* Rb₃Mn₂Br₇ (space group I4/mmm, No. 139): r2SCAN+U+rVV10 Néel temperature 50 K, T_ord (mean field) 102 K, TCW -139 K, magnon band width 10 meV, largest spin-wave velocity 5.6 km/s
* ZrCoSn (space group P6̄2m, No. 189): DFT-r2SCAN Néel temperature 357 K, T_ord (mean field) 525 K, TCW -216 K, magnon band width 500 meV, largest spin-wave velocity 95 km/s
* Li₂CoGeO₄ (space group Pc, No. 7): r2SCAN+U Néel temperature 6.4 K, T_ord (mean field) 11 K, TCW -6.7 K, magnon band width 2.3 meV, largest spin-wave velocity 1.2 km/s, spin-wave velocity along the slowest direction 0.44 km/s [expt.: Li2CoGeO4 (phase not stated): Néel temperature 13.5 K]
* MnNbMoO₆ (space group P4₂nm, No. 102): r2SCAN+U Néel temperature 145 K, T_ord (mean field) 216 K, TCW 5.5 K, magnon band width 118 meV, largest spin-wave velocity 6.7 km/s
* La₄FeSb₂Se₁₀ (space group Pbcm, No. 57): r2SCAN+rVV10 Néel temperature 21 K, T_ord (mean field) 58 K, TCW -31 K, magnon band width 9.2 meV, largest spin-wave velocity 3.5 km/s
* Li₂Fe(HPO₄)(PO₄) (space group P2₁, No. 4): r2SCAN+U Néel temperature 25 K, T_ord (mean field) 34 K, TCW -36 K, magnon band width 3.6 meV, largest spin-wave velocity 2.2 km/s, spin-wave velocity along the slowest direction 0.93 km/s
* CrSbO₅ (space group C2/c, No. 15): r2SCAN+U Néel temperature 20 K, T_ord (mean field) 80 K, TCW -85 K
* BiMgIrO6 (space group P-31c): DFT-r2SCAN Néel temperature 503 K, T_ord (mean field) 724 K, TCW 581 K, magnon band width 273 meV, largest spin-wave velocity 33 km/s, spin-wave velocity along the slowest direction 11 km/s
* NaCr2ThO8 (space group I-4m2): r2SCAN+U Néel temperature 15 K, T_ord (mean field) 20 K, TCW -19 K, magnon band width 11 meV, largest spin-wave velocity 5.6 km/s
* MnAl₂Br₂Cl₆ (space group C2/m, No. 12): r2SCAN+U+rVV10 Néel temperature 1.8 K, T_ord (mean field) 2.5 K, TCW -2.5 K, magnon band width 0.26 meV, largest spin-wave velocity 0.20 km/s, spin-wave velocity along the slowest direction 0.12 km/s
* Cd2Mn2O7 (space group P-1): r2SCAN+U Néel temperature 22 K, T_ord (mean field) 50 K, TCW 24 K, magnon band width 22 meV, largest spin-wave velocity 2.3 km/s, spin-wave velocity along the slowest direction 0.63 km/s
* KNaRhCl6 (space group P312): r2SCAN+rVV10 Néel temperature 15 K, T_ord (mean field) 34 K, TCW -4.1 K, magnon band width 21 meV, largest spin-wave velocity 9.2 km/s, spin-wave velocity along the slowest direction 3.4 km/s
* Na₅CoO₂Te (space group P4/mmm, No. 123): DFT-r2SCAN Néel temperature 14 K, T_ord (mean field) 27 K, TCW -34 K, magnon band width 7.0 meV, largest spin-wave velocity 3.5 km/s, spin-wave velocity along the slowest direction 1.1 km/s
* SrNiF₄ (space group P2₁/c, No. 14): r2SCAN+U Néel temperature 30 K, T_ord (mean field) 84 K, TCW -85 K, magnon band width 22 meV, largest spin-wave velocity 11 km/s
* Ag₂CoF₆ (space group P2₁/c, No. 14): r2SCAN+U Néel temperature 17 K, T_ord (mean field) 222 K, TCW 11 K, magnon band width 471 meV, largest spin-wave velocity 1.8 km/s
* BaLaCoTaO₆ (space group Cm, No. 8): r2SCAN+U Néel temperature 12 K, T_ord (mean field) 16 K, TCW -17 K, magnon band width 2.8 meV, largest spin-wave velocity 2.0 km/s